{"formula": "monoclinic Bi₂BaO₄", "sg": "C2/m, monoclinic", "case": "+2.4% biaxial strain in the (100) plane, other dimensions held", "xc": "r²SCAN+D3(BJ)", "lowest ω_opt(Γ) (< 0 if imaginary) [cm-1]": 35.08}
{"formula": "monoclinic Sb₂OSe₂", "sg": "C2/m, monoclinic", "xc": "r²SCAN+rVV10", "mean net atomic charge of Sb from Bader analysis [e]": 1.35, "mean net atomic charge of O from Bader analysis [e]": -1.29, "mean net atomic charge of Se from Bader analysis [e]": -0.71}
{"formula": "orthorhombic InPt₅Pd₆", "sg": "Cmmm, orthorhombic", "xc": "r²SCAN", "interband imaginary permittivity ε″ at 3 eV": 11, "interband imaginary permittivity ε″ at 5 eV": 4.6}
{"formula": "trigonal Al₈Sc₃Y", "sg": "P3m1, trigonal", "xc": "r²SCAN", "interband imaginary permittivity ε″ at 0.5 eV": 71, "interband imaginary permittivity ε″ at 0.75 eV": 39, "interband imaginary permittivity ε″ at 1 eV": 38, "interband imaginary permittivity ε″ at 1.25 eV": 24, "interband imaginary permittivity ε″ at 1.5 eV": 23, "interband imaginary permittivity ε″ at 2 eV": 27}
{"formula": "CaAg6Al6", "sg": "Immm", "xc": "r²SCAN", "shear modulus [GPa]": 40, "tensile modulus [GPa]": 105}
{"formula": "tetragonal ZnBa₂N₂", "sg": "I4/mmm, tetragonal", "case": "La incorporated on the Ba sublattice (La_Ba)", "xc": "HSE", "remark": "further charges may be stable", "ε(0/+) − Ev [eV]": 1.26, "Ec − ε(0/+) [eV]": 0.01}
{"formula": "tetragonal CuPd₁₄Mo", "sg": "P4/mmm, tetragonal", "xc": "r²SCAN", "bare plasma frequency ωpl [eV]": 3.49, "r.m.s. Fermi speed [×10⁵ m/s]": 2.70, "product of resistivity and mean free path [×10⁻¹⁶ Ω m²]": 13.2, "minimum unscreened plasma frequency [eV]": 2.81, "ωp,max [eV]": 3.78, "ρλ product along the best axis [×10⁻¹⁶ Ω m²]": 12.0}
{"formula": "Ti2TaC2", "sg": "C2/c", "xc": "r²SCAN", "Ti 3d electron count per atom (filled states)": 2.8, "titanium 3d band centre (filled states only, Fermi level at zero) [eV]": -2.46, "Ta 5d electron count per atom (filled states)": 3.8, "C 2p electron count per atom (filled states)": 3.4, "carbon 2p band centre (filled states only, Fermi level at zero) [eV]": -3.91}